compound & symmetry & method & result & expt. \\
\hline
Al$_{4}$GeS$_{4}$ & Pa$\bar{3}$, no. 205 & r²SCAN shifted to the HSE06 gap & long-wavelength refractive index 2.49; electronic part of the relative permittivity (ε$_{el}$) 6.19; n(589 nm) 2.64; Abbe number 13; direct absorption onset at α = 1 μm⁻¹ 3.70 eV; calculated absorption threshold measured from the band-gap energy 0.15 eV & - \\
UPbBa$_{2}$S$_{6}$ & C2/m, no. 12 & r²SCAN shifted to the HSE06 gap+SOC & long-wavelength refractive index 2.73; electronic part of the relative permittivity (ε$_{el}$) 7.47; n(589 nm) 3.40; long-wavelength birefringence 0.052; refractive-index anisotropy at 589 nm 0.109; direct absorption onset at α = 1 μm⁻¹ 1.66 eV & - \\
Li$_{2}$FeC$_{2}$O$_{6}$ & P2$_{1}$/c, no. 14 & r²SCAN+U shifted to the HSE06 gap & long-wavelength refractive index 1.54; electronic part of the relative permittivity (ε$_{el}$) 2.37; n(589 nm) 1.56; long-wavelength birefringence 0.096; refractive-index anisotropy at 589 nm 0.101; Abbe number 48 & - \\
TcRb$_{2}$IBr$_{5}$ & I4mm, no. 107 & r²SCAN+rVV10 shifted to the HSE06 gap & long-wavelength refractive index 2.10; electronic part of the relative permittivity (ε$_{el}$) 4.43; n(589 nm) 2.32; long-wavelength birefringence 0.077; refractive-index anisotropy at 589 nm 0.146; direct absorption onset at α = 1 μm⁻¹ 2.51 eV & - \\
WVO$_{4}$ & I4$_{1}$md, no. 109 & r²SCAN+U shifted to the HSE06 gap & long-wavelength refractive index 2.68; electronic part of the relative permittivity (ε$_{el}$) 7.17; n(589 nm) 2.28; long-wavelength birefringence 0.149; refractive-index anisotropy at 589 nm 0.405; direct absorption onset at α = 1 μm⁻¹ 1.01 eV & - \\
TlBCl$_{4}$ & P$\bar{4}$2$_{1}$c, no. 114 & r²SCAN+rVV10 shifted to the HSE06 gap & long-wavelength refractive index 1.81; electronic part of the relative permittivity (ε$_{el}$) 3.29; n(589 nm) 1.85; long-wavelength birefringence 0.032; refractive-index anisotropy at 589 nm 0.035; Abbe number 35 & - \\
Ba$_{4}$As$_{2}$S & I$\bar{4}$2d, no. 122 & r²SCAN+rVV10 shifted to the HSE06 gap & long-wavelength refractive index 2.73; electronic part of the relative permittivity (ε$_{el}$) 7.43; n(589 nm) 3.37; long-wavelength birefringence 0.080; refractive-index anisotropy at 589 nm 0.336; direct absorption onset at α = 1 μm⁻¹ 1.83 eV & - \\
RuCuLaSrO$_{6}$ & Pc, no. 7 & r²SCAN shifted to the HSE06 gap & long-wavelength refractive index 2.56; electronic part of the relative permittivity (ε$_{el}$) 6.57; n(589 nm) 2.93; long-wavelength birefringence 0.068; refractive-index anisotropy at 589 nm 0.260; direct absorption onset at α = 1 μm⁻¹ 2.42 eV & - \\
Ac$_{2}$LaCs$_{3}$O$_{6}$ & C2/m, no. 12 & r²SCAN shifted to the HSE06 gap & long-wavelength refractive index 1.89; electronic part of the relative permittivity (ε$_{el}$) 3.58; n(589 nm) 1.93; long-wavelength birefringence 0.050; refractive-index anisotropy at 589 nm 0.055; Abbe number 35 & - \\
caesium guanidinate & Pnma, no. 62 & r²SCAN+rVV10 shifted to the HSE06 gap & long-wavelength refractive index 1.76; electronic part of the relative permittivity (ε$_{el}$) 3.08; n(589 nm) 1.78; long-wavelength birefringence 0.121; refractive-index anisotropy at 589 nm 0.134; Abbe number 39 & - \\
IrTe$_{6}$I$_{3}$ & R$\bar{3}$c, no. 167 & r²SCAN+rVV10 shifted to the HSE06 gap & long-wavelength refractive index 3.72; electronic part of the relative permittivity (ε$_{el}$) 13.9; n(589 nm) 4.06; long-wavelength birefringence 0.476; refractive-index anisotropy at 589 nm 0.480; direct absorption onset at α = 1 μm⁻¹ 1.30 eV & - \\
Tl2PbMnCl6 & P-1 & r²SCAN+U+rVV10 shifted to the HSE06 gap & long-wavelength refractive index 2.01; electronic part of the relative permittivity (ε$_{el}$) 4.03; n(589 nm) 2.07; long-wavelength birefringence 0.040; refractive-index anisotropy at 589 nm 0.044; Abbe number 22 & - \\
ScPmK$_{2}$Se$_{4}$ & P2/m, no. 10 & r²SCAN+rVV10 shifted to the HSE06 gap & long-wavelength refractive index 2.36; electronic part of the relative permittivity (ε$_{el}$) 5.57; n(589 nm) 2.56; long-wavelength birefringence 0.168; refractive-index anisotropy at 589 nm 0.255; direct absorption onset at α = 1 μm⁻¹ 3.09 eV & - \\
In$_{2}$O$_{5}$P & P$\bar{1}$, no. 2 & r²SCAN shifted to the HSE06 gap & long-wavelength refractive index 1.95; electronic part of the relative permittivity (ε$_{el}$) 3.80; n(589 nm) 2.02; long-wavelength birefringence 0.190; refractive-index anisotropy at 589 nm 0.271; Abbe number 17 & - \\
Ga$_{2}$ZnTe$_{3}$S & P1, no. 1 & r²SCAN+rVV10 shifted to the HSE06 gap & long-wavelength refractive index 2.85; electronic part of the relative permittivity (ε$_{el}$) 8.15; n(589 nm) 3.29; long-wavelength birefringence 0.105; refractive-index anisotropy at 589 nm 0.321; direct absorption onset at α = 1 μm⁻¹ 2.17 eV & - \\
VTaAg$_{6}$Se$_{8}$ & P$\bar{4}$m2, no. 115 & r²SCAN+rVV10 shifted to the HSE06 gap & long-wavelength refractive index 2.49; electronic part of the relative permittivity (ε$_{el}$) 6.22; n(589 nm) 2.92; long-wavelength birefringence 0.000; refractive-index anisotropy at 589 nm 0.037; direct absorption onset at α = 1 μm⁻¹ 1.95 eV & - \\
SrGaO$_{4}$B & Pccn, no. 56 & r²SCAN shifted to the HSE06 gap & long-wavelength refractive index 1.63; electronic part of the relative permittivity (ε$_{el}$) 2.66; n(589 nm) 1.65; long-wavelength birefringence 0.038; refractive-index anisotropy at 589 nm 0.039; Abbe number 59 & - \\
dry ice (carbon dioxide) & - & r²SCAN+rVV10 shifted to the HSE06 gap & long-wavelength refractive index 1.51; electronic part of the relative permittivity (ε$_{el}$) 2.29; n(589 nm) 1.53; Abbe number 67; direct absorption onset at α = 1 μm⁻¹ 9.39 eV; calculated absorption threshold measured from the band-gap energy 0.66 eV & refractive index 1.41 (solid, at 589 nm) \\
BiIn2Te4 & I4/m & r²SCAN+rVV10 shifted to the HSE06 gap & long-wavelength refractive index 3.32; electronic part of the relative permittivity (ε$_{el}$) 11.1; n(589 nm) 3.98; long-wavelength birefringence 0.349; refractive-index anisotropy at 589 nm 0.579; direct absorption onset at α = 1 μm⁻¹ 1.38 eV & - \\
C12H16F6N2O4V2 & P-1 & r²SCAN+rVV10 shifted to the HSE06 gap & long-wavelength refractive index 1.72; electronic part of the relative permittivity (ε$_{el}$) 2.98; n(589 nm) 1.76; long-wavelength birefringence 0.418; refractive-index anisotropy at 589 nm 0.473; Abbe number 24 & - \\
UBeBa$_{2}$S$_{5}$ & Cmc2$_{1}$, no. 36 & r²SCAN+rVV10 shifted to the HSE06 gap & long-wavelength refractive index 2.29; electronic part of the relative permittivity (ε$_{el}$) 5.26; n(589 nm) 2.55; long-wavelength birefringence 0.226; direct absorption onset at α = 1 μm⁻¹ 2.02 eV & - \\
La3Au3Sb4 & I-43d & r²SCAN+rVV10 shifted to the HSE06 gap & long-wavelength refractive index 4.57; electronic part of the relative permittivity (ε$_{el}$) 20.9; n(589 nm) 4.59; direct absorption onset at α = 1 μm⁻¹ 1.14 eV; calculated absorption threshold measured from the band-gap energy 0.24 eV; direct absorption onset at α = 10 μm⁻¹ 1.47 eV & - \\
Ta$_{4}$ZnTe$_{4}$Se$_{4}$ & F$\bar{4}$3m, no. 216 & r²SCAN+rVV10 shifted to the HSE06 gap & long-wavelength refractive index 3.86; electronic part of the relative permittivity (ε$_{el}$) 14.9; n(589 nm) 2.74; direct absorption onset at α = 1 μm⁻¹ 1.07 eV; calculated absorption threshold measured from the band-gap energy 0.28 eV; direct absorption onset at α = 10 μm⁻¹ 1.22 eV & - \\
CaThBr6 & Pmma & r²SCAN+rVV10 shifted to the HSE06 gap & long-wavelength refractive index 2.07; electronic part of the relative permittivity (ε$_{el}$) 4.31; n(589 nm) 2.14; long-wavelength birefringence 0.075; refractive-index anisotropy at 589 nm 0.083; Abbe number 21 & - \\
BiMnO$_{5}$P & P$\bar{1}$, no. 2 & r²SCAN+U shifted to the HSE06 gap & long-wavelength refractive index 1.93; electronic part of the relative permittivity (ε$_{el}$) 3.73; n(589 nm) 1.97; long-wavelength birefringence 0.064; refractive-index anisotropy at 589 nm 0.071; Abbe number 31 & - \\
C$_{26}$H$_{32}$Cl$_{2}$N$_{4}$NiO$_{2}$ & P$\bar{1}$, no. 2 & r²SCAN+rVV10 shifted to the HSE06 gap & long-wavelength refractive index 1.77; electronic part of the relative permittivity (ε$_{el}$) 3.15; n(589 nm) 1.81; long-wavelength birefringence 0.142; refractive-index anisotropy at 589 nm 0.155; Abbe number 28 & - \\
MgAg$_{2}$Br$_{4}$ & I$\bar{4}$2m, no. 121 & r²SCAN+rVV10 shifted to the HSE06 gap & long-wavelength refractive index 1.85; electronic part of the relative permittivity (ε$_{el}$) 3.44; n(589 nm) 1.90; long-wavelength birefringence 0.014; refractive-index anisotropy at 589 nm 0.014; Abbe number 25 & - \\
Zr$_{2}$N$_{2}$Te & Immm, no. 71 & r²SCAN shifted to the HSE06 gap & long-wavelength refractive index 2.94; electronic part of the relative permittivity (ε$_{el}$) 8.65; n(589 nm) 3.27; long-wavelength birefringence 0.538; refractive-index anisotropy at 589 nm 0.908; direct absorption onset at α = 1 μm⁻¹ 1.88 eV & - \\
PtBa$_{2}$H$_{6}$ & Cmce, no. 64 & r²SCAN shifted to the HSE06 gap & long-wavelength refractive index 2.32; electronic part of the relative permittivity (ε$_{el}$) 5.37; n(589 nm) 2.59; long-wavelength birefringence 0.270; refractive-index anisotropy at 589 nm 0.531; direct absorption onset at α = 1 μm⁻¹ 2.73 eV & - \\
C$_{5}$H$_{5}$NO$_{3}$S & P2$_{1}$/c, no. 14 & r²SCAN+rVV10 shifted to the HSE06 gap & long-wavelength refractive index 1.76; electronic part of the relative permittivity (ε$_{el}$) 3.11; n(589 nm) 1.80; long-wavelength birefringence 0.228; refractive-index anisotropy at 589 nm 0.252; Abbe number 29 & - \\
Hg3HfTe2F6 & P-3m1 & r²SCAN+rVV10 shifted to the HSE06 gap & long-wavelength refractive index 2.29; electronic part of the relative permittivity (ε$_{el}$) 5.25; n(589 nm) 2.47; long-wavelength birefringence 0.117; refractive-index anisotropy at 589 nm 0.142; Abbe number 9.2 & - \\
yttrium oxide sulfide & Immm, no. 71 & r²SCAN shifted to the HSE06 gap & long-wavelength refractive index 2.02; electronic part of the relative permittivity (ε$_{el}$) 4.08; n(589 nm) 2.08; long-wavelength birefringence 0.187; refractive-index anisotropy at 589 nm 0.217; Abbe number 26 & Y2O2S (P-3m1): refractive index 2.15 \\